Simulation summary

r²SCAN with spin–orbit coupling run on red zinc diphosphide, conduction-band electrons finished: thermoelectric power at 300 K and a carrier density of 1e+18 cm⁻³ = -534 uV/K, thermoelectric power at 300 K and a carrier density of 1e+19 cm⁻³ = -335 uV/K, thermoelectric power at 300 K and a carrier density of 1e+20 cm⁻³ = -141 uV/K, thermoelectric power at 300 K and a carrier density of 1e+21 cm⁻³ = -34 uV/K
HSE06 hybrid DFT run on monoclinic ClMoO4Tm (C2/m, monoclinic), holes finished: thermoelectric power at 300 K and a carrier density of 1e+18 cm⁻³ = 717 uV/K, thermoelectric power at 300 K and a carrier density of 1e+19 cm⁻³ = 518 uV/K, thermoelectric power at 300 K and a carrier density of 1e+20 cm⁻³ = 318 uV/K, thermoelectric power at 300 K and a carrier density of 1e+21 cm⁻³ = 108 uV/K
r²SCAN with spin–orbit coupling run on TlHPO3 (P21/c), holes finished: thermoelectric power at 300 K and a carrier density of 1e+18 cm⁻³ = 624 uV/K, thermoelectric power at 300 K and a carrier density of 1e+19 cm⁻³ = 426 uV/K, thermoelectric power at 300 K and a carrier density of 1e+20 cm⁻³ = 232 uV/K, thermoelectric power at 300 K and a carrier density of 1e+21 cm⁻³ = 71 uV/K
HSE06 with spin–orbit coupling run on alpha-cadmium chromate, holes finished: thermoelectric power at 300 K and a carrier density of 1e+18 cm⁻³ = 537 uV/K, thermoelectric power at 300 K and a carrier density of 1e+19 cm⁻³ = 341 uV/K, thermoelectric power at 300 K and a carrier density of 1e+20 cm⁻³ = 160 uV/K, thermoelectric power at 300 K and a carrier density of 1e+21 cm⁻³ = 71 uV/K
HSE06 with spin–orbit coupling run on tetragonal Be4SeTe3 (P-4m2, tetragonal), conduction-band electrons finished: thermoelectric power at 300 K and a carrier density of 1e+18 cm⁻³ = -404 uV/K, thermoelectric power at 300 K and a carrier density of 1e+19 cm⁻³ = -218 uV/K, thermoelectric power at 300 K and a carrier density of 1e+20 cm⁻³ = -96 uV/K, thermoelectric power at 300 K and a carrier density of 1e+21 cm⁻³ = -28 uV/K
r²SCAN with spin–orbit coupling run on orthorhombic BeCd3O4 (Pmn21, orthorhombic), conduction-band electrons (remark: The undoped crystal's own electrons and holes change the coefficient by 10 μV/K or more up to 10¹⁸ per cm³ at 900 K, and the second set's often at heavier doping and lower temperature too. Those values hang on the gap, and on giving electrons and holes the same relaxation time. r2SCAN usually makes a gap too narrow. HSE06 gives these bands a gap of 1.84 eV) finished: thermoelectric power at 300 K and a carrier density of 1e+18 cm⁻³ = -285 uV/K, thermoelectric power at 300 K and a carrier density of 1e+19 cm⁻³ = -116 uV/K, thermoelectric power at 300 K and a carrier density of 1e+20 cm⁻³ = -33 uV/K
HSE06 with spin–orbit coupling run on CuScZrS4 (Imma), electrons finished: thermoelectric power at 300 K and a carrier density of 1e+18 cm⁻³ = -334 uV/K, thermoelectric power at 300 K and a carrier density of 1e+19 cm⁻³ = -155 uV/K, thermoelectric power at 300 K and a carrier density of 1e+20 cm⁻³ = -47 uV/K
r²SCAN with spin–orbit coupling run on triclinic AuO6Y3 (P-1, triclinic), conduction-band electrons finished: thermoelectric power at 300 K and a carrier density of 1e+18 cm⁻³ = -634 uV/K, thermoelectric power at 300 K and a carrier density of 1e+19 cm⁻³ = -437 uV/K, thermoelectric power at 300 K and a carrier density of 1e+20 cm⁻³ = -244 uV/K, thermoelectric power at 300 K and a carrier density of 1e+21 cm⁻³ = -79 uV/K
HSE06 with spin–orbit coupling run on Li3PS4 (Pmn21), holes finished: thermoelectric power at 300 K and a carrier density of 1e+18 cm⁻³ = 571 uV/K, thermoelectric power at 300 K and a carrier density of 1e+19 cm⁻³ = 375 uV/K, thermoelectric power at 300 K and a carrier density of 1e+20 cm⁻³ = 201 uV/K, thermoelectric power at 300 K and a carrier density of 1e+21 cm⁻³ = 94 uV/K
HSE06 with spin–orbit coupling run on monoclinic CdK2N12 (C2/m, monoclinic), holes finished: thermoelectric power at 300 K and a carrier density of 1e+18 cm⁻³ = 695 uV/K, thermoelectric power at 300 K and a carrier density of 1e+19 cm⁻³ = 497 uV/K, thermoelectric power at 300 K and a carrier density of 1e+20 cm⁻³ = 301 uV/K, thermoelectric power at 300 K and a carrier density of 1e+21 cm⁻³ = 123 uV/K
r²SCAN with spin–orbit coupling run on olivine-type GeInLiO4, holes finished: thermoelectric power at 300 K and a carrier density of 1e+18 cm⁻³ = 674 uV/K, thermoelectric power at 300 K and a carrier density of 1e+19 cm⁻³ = 476 uV/K, thermoelectric power at 300 K and a carrier density of 1e+20 cm⁻³ = 282 uV/K, thermoelectric power at 300 K and a carrier density of 1e+21 cm⁻³ = 113 uV/K
r²SCAN with spin–orbit coupling run on rhombohedral B6GaO18ScSr6 (R-3, rhombohedral), holes (remark: The holes are so heavy that they may hop rather than move in bands, which the calculation assumes) finished: thermoelectric power at 300 K and a carrier density of 1e+18 cm⁻³ = 812 uV/K, thermoelectric power at 300 K and a carrier density of 1e+19 cm⁻³ = 614 uV/K, thermoelectric power at 300 K and a carrier density of 1e+20 cm⁻³ = 416 uV/K, thermoelectric power at 300 K and a carrier density of 1e+21 cm⁻³ = 220 uV/K
r²SCAN with spin–orbit coupling run on KCaBe2(BO3)2F (P-31c), electrons finished: thermoelectric power at 300 K and a carrier density of 1e+18 cm⁻³ = -425 uV/K, thermoelectric power at 300 K and a carrier density of 1e+19 cm⁻³ = -232 uV/K, thermoelectric power at 300 K and a carrier density of 1e+20 cm⁻³ = -80 uV/K
r²SCAN with spin–orbit coupling run on tetragonal gallium monoxide (GaO) (P41212, tetragonal), holes (remark: The holes are so heavy that they may hop rather than move in bands, which the calculation assumes) finished: thermoelectric power at 300 K and a carrier density of 1e+18 cm⁻³ = 824 uV/K, thermoelectric power at 300 K and a carrier density of 1e+19 cm⁻³ = 626 uV/K, thermoelectric power at 300 K and a carrier density of 1e+20 cm⁻³ = 427 uV/K, thermoelectric power at 300 K and a carrier density of 1e+21 cm⁻³ = 226 uV/K
HSE06 with spin–orbit coupling run on orthorhombic O5Sc2Ti (Cmc21, orthorhombic), holes finished: thermoelectric power at 300 K and a carrier density of 1e+18 cm⁻³ = 605 uV/K, thermoelectric power at 300 K and a carrier density of 1e+19 cm⁻³ = 408 uV/K, thermoelectric power at 300 K and a carrier density of 1e+20 cm⁻³ = 222 uV/K, thermoelectric power at 300 K and a carrier density of 1e+21 cm⁻³ = 86 uV/K
r²SCAN with spin–orbit coupling run on tetragonal Ag2BeSe4Si (I-4, tetragonal), holes finished: thermoelectric power at 300 K and a carrier density of 1e+18 cm⁻³ = 632 uV/K, thermoelectric power at 300 K and a carrier density of 1e+19 cm⁻³ = 438 uV/K, thermoelectric power at 300 K and a carrier density of 1e+20 cm⁻³ = 264 uV/K, thermoelectric power at 300 K and a carrier density of 1e+21 cm⁻³ = 116 uV/K
HSE06 with spin–orbit coupling run on monoclinic As3InO9 (Cc, monoclinic), conduction-band electrons finished: thermoelectric power at 300 K and a carrier density of 1e+18 cm⁻³ = -395 uV/K, thermoelectric power at 300 K and a carrier density of 1e+19 cm⁻³ = -205 uV/K, thermoelectric power at 300 K and a carrier density of 1e+20 cm⁻³ = -65 uV/K
HSE06 with spin–orbit coupling run on monoclinic LiO2Y, conduction-band electrons finished: thermoelectric power at 300 K and a carrier density of 1e+18 cm⁻³ = -402 uV/K, thermoelectric power at 300 K and a carrier density of 1e+19 cm⁻³ = -212 uV/K, thermoelectric power at 300 K and a carrier density of 1e+20 cm⁻³ = -68 uV/K
r²SCAN with spin–orbit coupling run on antifluorite sodium telluride, conduction-band electrons finished: thermoelectric power at 300 K and a carrier density of 1e+18 cm⁻³ = -311 uV/K, thermoelectric power at 300 K and a carrier density of 1e+19 cm⁻³ = -134 uV/K, thermoelectric power at 300 K and a carrier density of 1e+20 cm⁻³ = -36 uV/K
HSE06 with spin–orbit coupling run on monoclinic AsAuO3 (C2/m, monoclinic), conduction-band electrons finished: thermoelectric power at 300 K and a carrier density of 1e+18 cm⁻³ = -378 uV/K, thermoelectric power at 300 K and a carrier density of 1e+19 cm⁻³ = -190 uV/K, thermoelectric power at 300 K and a carrier density of 1e+20 cm⁻³ = -57 uV/K
HSE06 with spin–orbit coupling run on In4SeS3 (Pmn21), holes finished: thermoelectric power at 300 K and a carrier density of 1e+18 cm⁻³ = 619 uV/K, thermoelectric power at 300 K and a carrier density of 1e+19 cm⁻³ = 422 uV/K, thermoelectric power at 300 K and a carrier density of 1e+20 cm⁻³ = 231 uV/K, thermoelectric power at 300 K and a carrier density of 1e+21 cm⁻³ = 83 uV/K
HSE06 with spin–orbit coupling run on rhombohedral Li16N8OTa2 (R-3, rhombohedral), conduction-band electrons finished: thermoelectric power at 300 K and a carrier density of 1e+18 cm⁻³ = -552 uV/K, thermoelectric power at 300 K and a carrier density of 1e+19 cm⁻³ = -354 uV/K, thermoelectric power at 300 K and a carrier density of 1e+20 cm⁻³ = -169 uV/K, thermoelectric power at 300 K and a carrier density of 1e+21 cm⁻³ = -46 uV/K
HSE06 with spin–orbit coupling run on hexagonal lanthanum bromide, holes finished: thermoelectric power at 300 K and a carrier density of 1e+18 cm⁻³ = 592 uV/K, thermoelectric power at 300 K and a carrier density of 1e+19 cm⁻³ = 397 uV/K, thermoelectric power at 300 K and a carrier density of 1e+20 cm⁻³ = 217 uV/K, thermoelectric power at 300 K and a carrier density of 1e+21 cm⁻³ = 78 uV/K
HSE06 with spin–orbit coupling run on GeF2 (Pnma), holes finished: thermoelectric power at 300 K and a carrier density of 1e+18 cm⁻³ = 655 uV/K, thermoelectric power at 300 K and a carrier density of 1e+19 cm⁻³ = 458 uV/K, thermoelectric power at 300 K and a carrier density of 1e+20 cm⁻³ = 266 uV/K, thermoelectric power at 300 K and a carrier density of 1e+21 cm⁻³ = 116 uV/K
HSE06 with spin–orbit coupling run on KBiO2 (C2/c), holes finished: thermoelectric power at 300 K and a carrier density of 1e+18 cm⁻³ = 576 uV/K, thermoelectric power at 300 K and a carrier density of 1e+19 cm⁻³ = 379 uV/K, thermoelectric power at 300 K and a carrier density of 1e+20 cm⁻³ = 191 uV/K, thermoelectric power at 300 K and a carrier density of 1e+21 cm⁻³ = 67 uV/K
r²SCAN with spin–orbit coupling run on orthorhombic AlB4H16K (Fddd, orthorhombic), holes finished: thermoelectric power at 300 K and a carrier density of 1e+18 cm⁻³ = 706 uV/K, thermoelectric power at 300 K and a carrier density of 1e+19 cm⁻³ = 508 uV/K, thermoelectric power at 300 K and a carrier density of 1e+20 cm⁻³ = 310 uV/K, thermoelectric power at 300 K and a carrier density of 1e+21 cm⁻³ = 123 uV/K
r²SCAN with spin–orbit coupling run on paratellurite (tellurium dioxide), conduction-band electrons finished: thermoelectric power at 300 K and a carrier density of 1e+18 cm⁻³ = -658 uV/K, thermoelectric power at 300 K and a carrier density of 1e+19 cm⁻³ = -460 uV/K, thermoelectric power at 300 K and a carrier density of 1e+20 cm⁻³ = -264 uV/K, thermoelectric power at 300 K and a carrier density of 1e+21 cm⁻³ = -95 uV/K
r²SCAN with spin–orbit coupling run on rhombohedral AgFO2Sr2 (R-3m, rhombohedral), conduction-band electrons finished: thermoelectric power at 300 K and a carrier density of 1e+18 cm⁻³ = -468 uV/K, thermoelectric power at 300 K and a carrier density of 1e+19 cm⁻³ = -273 uV/K, thermoelectric power at 300 K and a carrier density of 1e+20 cm⁻³ = -106 uV/K, thermoelectric power at 300 K and a carrier density of 1e+21 cm⁻³ = -30 uV/K
HSE06 with spin–orbit coupling run on Zr(PO4)F (C2/c), holes (remark: The holes are so heavy that they may hop rather than move in bands, which the calculation assumes) finished: thermoelectric power at 300 K and a carrier density of 1e+18 cm⁻³ = 782 uV/K, thermoelectric power at 300 K and a carrier density of 1e+19 cm⁻³ = 584 uV/K, thermoelectric power at 300 K and a carrier density of 1e+20 cm⁻³ = 385 uV/K, thermoelectric power at 300 K and a carrier density of 1e+21 cm⁻³ = 186 uV/K
r²SCAN with spin–orbit coupling run on monoclinic AsMg2P3Sn2 (C2, monoclinic), holes finished: thermoelectric power at 300 K and a carrier density of 1e+18 cm⁻³ = 483 uV/K, thermoelectric power at 300 K and a carrier density of 1e+19 cm⁻³ = 297 uV/K, thermoelectric power at 300 K and a carrier density of 1e+20 cm⁻³ = 155 uV/K, thermoelectric power at 300 K and a carrier density of 1e+21 cm⁻³ = 64 uV/K
r²SCAN with spin–orbit coupling run on monoclinic BaMgO7Si2Sr (P21, monoclinic), conduction-band electrons finished: thermoelectric power at 300 K and a carrier density of 1e+18 cm⁻³ = -395 uV/K, thermoelectric power at 300 K and a carrier density of 1e+19 cm⁻³ = -205 uV/K, thermoelectric power at 300 K and a carrier density of 1e+20 cm⁻³ = -64 uV/K
r²SCAN with spin–orbit coupling run on trigonal Cu2GaO4Sc (P-3m1, trigonal), holes (remark: The undoped crystal's own electrons and holes change the coefficient by 10 μV/K or more up to 10¹⁸ per cm³ at 900 K, and the second set's often at heavier doping and lower temperature too. Those values hang on the gap, and on giving electrons and holes the same relaxation time. r2SCAN usually makes a gap too narrow. HSE06 gives these bands a gap of 2.50 eV) finished: thermoelectric power at 300 K and a carrier density of 1e+18 cm⁻³ = 804 uV/K, thermoelectric power at 300 K and a carrier density of 1e+19 cm⁻³ = 605 uV/K, thermoelectric power at 300 K and a carrier density of 1e+20 cm⁻³ = 407 uV/K, thermoelectric power at 300 K and a carrier density of 1e+21 cm⁻³ = 210 uV/K